Calculations on AlVO4 [P3121] with r2SCANh yield a volume of the conventional unit cell (18 atoms) of 277.2 Å³.
Calculations on CaVC [P1] with DFT-r2SCAN yield a volume of the conventional unit cell of 1506 Å³ and a number of atoms in the cell of 72.
Calculations on C14 Laves phase Tc<sub>2</sub>Th with DFT-r2SCAN yield a volume of the conventional unit cell (12 atoms) of 231.8 Å³.
With HSE12s+SOC, we obtain for Nb<sub>3</sub>Ta<sub>4</sub> [P6/mmm] a volume of the conventional unit cell of 128.6 Å³ and a number of atoms in the cell of 7.
With DFT-r2SCAN, we obtain for Al<sub>2</sub>Cu<sub>2</sub>SO<sub>3</sub> [Cm] a volume of the conventional unit cell (Z = 2) of 179.9 Å³.
With DFT-HSE06, we obtain for chalcopyrite InLiTe<sub>2</sub> a volume of the conventional unit cell (Z = 4) of 531.0 Å³.
Calculations on Ru<sub>2</sub>Co<sub>3</sub>Rh<sub>3</sub> [P2/m] with DFT-PBEsol yield a volume of the conventional unit cell (Z = 1) of 98.27 Å³ and a volume per atom of 12.28 Å³.
Calculations on Tl3SbO4 [P63] with DFT-r2SCAN yield a volume of the conventional unit cell (Z = 2) of 390.6 Å³.
With DFT-r2SCAN, we obtain for Y3Pd2Ga3Ge [P-62m] a volume of the conventional unit cell (9 atoms) of 180.3 Å³.
With DFT-r2SCAN, we obtain for HfSc<sub>2</sub>As<sub>2</sub>Te [P6<sub>3</sub>/mmc] a volume of the conventional unit cell of 259.1 Å³, a number of formula units Z of 2 and a volume per atom of 21.59 Å³.
With DFT-r2SCAN, we obtain for NiTa<sub>2</sub>B<sub>2</sub> [P4/mbm] a volume of the conventional unit cell (10 atoms) of 111.1 Å³.
Calculations on TiZrBi [I4/mmm] with DFT-r2SCAN yield a volume of the conventional unit cell (12 atoms) of 268.1 Å³ and a volume per atom of 22.34 Å³.
With HISS, we obtain for PdAu2Zn2 [R-3m] a volume of the conventional unit cell (hexagonal axes) of 232.8 Å³ and a number of formula units Z of 3.
With rigid-ion Morse (force field), we obtain for ZnMg<sub>4</sub>O<sub>5</sub> [Immm] a volume of the conventional unit cell of 188.6 Å³, a number of formula units Z of 2 and a volume per atom of 9.432 Å³.
With r2SCAN+rVV10, we obtain for C<sub>6</sub>H<sub>6</sub> [Pbca] a volume of the conventional unit cell (48 atoms) of 442.6 Å³.
Calculations on Al<sub>3</sub>InZn [Cm] with DFT-HSE06 yield a volume of the conventional unit cell of 195.8 Å³, a number of atoms in the cell of 10 and a volume per atom of 19.58 Å³.
Calculations on Ag2CdSnSe2S2 [Pm] with PET-OMAD-S (machine-learned potential) yield a volume of the conventional unit cell (Z = 1) of 204.5 Å³ and a volume per atom of 25.56 Å³.
With DFT-PBEsol, we obtain for Ge<sub>8</sub>Bi<sub>2</sub>AsP<sub>3</sub> [Pm] a volume of the conventional unit cell of 282.2 Å³, a number of formula units Z of 1 and a volume per atom of 20.16 Å³.
With PET-OMat-S (machine-learned potential), we obtain for Ti<sub>3</sub>CN<sub>2</sub> [C2/m] a volume of the conventional unit cell (24 atoms) of 235.2 Å³.
Calculations on Zn<sub>3</sub>AuCd<sub>2</sub> [R-3m] with DFT-r2SCAN yield a volume of the conventional unit cell (hexagonal axes) of 307.1 Å³, a number of atoms in the cell of 18 and a volume per atom of 17.06 Å³.
With rev-vdW-DF2, we obtain for 3R-MoSe<sub>2</sub> [R3m] a volume of the conventional unit cell (hexagonal axes, 9 atoms) of 184.4 Å³.
Calculations on GeNbO3F [P21/c] with DFT-HSE06 yield a volume of the conventional unit cell (24 atoms) of 343.4 Å³.
Calculations on Sn<sub>2</sub>YCsO<sub>6</sub> [I-42m] with MACE-MPA-0 (machine-learned potential) yield a volume of the conventional unit cell (20 atoms) of 280.2 Å³.
Calculations on ε-HfH2 [I4/mmm] with DFT-PBEsol yield a volume of the conventional unit cell (6 atoms) of 50.84 Å³ and a volume per atom of 8.473 Å³.